First-principles data

Hf2TaW2C5 (space group C2/m) was studied in PBEsol, where its unit-cell volume (20 atoms) equals 221.7 Å³ and its volume per atom equals 11.09 Å³. Cu1 La3 N3 (space group P4/mmm) was studied in r2SCAN, where its unit-cell volume equals 124.2 Å³ and its number of formula units Z equals 1. Within r2SCAN, scandium disilicate (Sc2Si2O7) (space group P-1) is found to have a unit-cell volume of 499.8 Å³ and a number of formula units Z of 4. Within PET-OMat-S (machine-learned potential), Al3 Cu1 Ru1 (space group I4mm) is found to have a unit-cell volume of 138.5 Å³, a number of atoms in the cell of 10 and a volume per atom of 13.85 Å³. VCo2Si6 (space group P-3m1) was studied in PBEsol, where its unit-cell volume equals 120.0 Å³ and its number of formula units Z equals 1. Within r2SCAN, Ge2 Si4 W3 (space group Fmm2) is found to have a unit-cell volume (36 atoms) of 502.9 Å³ and a volume per atom of 13.97 Å³. B2 RuGa (space group Pm-3m) was studied in PET-OMATPES (a learned potential that was trained on r2SCAN), at its own relaxed structure and not DFT's, where its unit-cell volume (Z = 1) equals 27.02 Å³. Within GFN1-xTB (tight binding), Al2 As7 Ga6 P1 (space group Cm) is found to have a unit-cell volume of 742.3 Å³ and a number of formula units Z of 2. Within MACE-MPA-0 (machine-learned potential), strontium orthogermanate (Sr2GeO4) (space group P21/m) is found to have a unit-cell volume (14 atoms) of 230.8 Å³. Within HSE06, As2 Au1 Bi2 Hg1 (space group Pm) is found to have a unit-cell volume (Z = 1) of 157.2 Å³. N6 Nb5 Ta1 (space group P-62m) was studied in HSE06, where its unit-cell volume (12 atoms) equals 125.5 Å³. Al2 Ca1 Ga2 (space group P4/nmm) was studied in r2SCAN+SOC, where its unit-cell volume (Z = 2) equals 200.6 Å³.